HSE06 hybrid DFT run on monoclinic Li4GeO4 [Pc] finished: calculated E_g (direct) = 5.97 eV
r2SCAN meta-GGA run on rock-salt NaF [Fm-3m] finished: net magnetization = 0.00 μB per atom
r2SCAN meta-GGA run on cubic Cu5Sc [F-43m] finished: ρ_calc = 7.61 g/cm³, crystal binding energy relative to isolated atoms = 4.08 eV/atom, total density of states (TDOS) at E_F = 0.58 per eV per atom
PBEsol, at 300 K with vibrations run on tetragonal PbTl4RhPr [P4/mmm] finished: atomic volume at room temperature with phonon contributions (PBEsol) = 25.55 A^3/atom
r2SCAN+rVV10, harmonic run on tetragonal ReNbO6 [P4mm] finished: lowest zone-center optical phonon frequency from r2SCAN (imaginary modes shown as negative) = -119 cm⁻¹, largest vibrational wavenumber at the Brillouin-zone centre (r2SCAN, LO shift omitted) = 1026 cm⁻¹, r2SCAN minimum phonon frequency ω_min over cell-doubling modes (< 0 if imaginary) = -108 cm⁻¹, r2SCAN most negative phonon frequency (0 if no imaginary modes) = -119 cm⁻¹, highest r2SCAN phonon frequency = 1067 cm⁻¹
DFT (PBE) run on tetragonal Ag2KAsO4 [I-42m] finished: ρ_calc = 5.06 g/cm³, energy above the convex hull of competing phases = -3 meV/atom, crystal binding energy relative to isolated atoms = 3.67 eV/atom
DFT (PBE) run on LiAg3Ru2O6 [C2/m] finished: net magnetization = 0.00 μB per atom
a fit to the RPA's screening (on r2SCAN's bands) run on orthorhombic TlNa2BO3 [Pmmn] finished: screening parameter = 1.26 Å⁻¹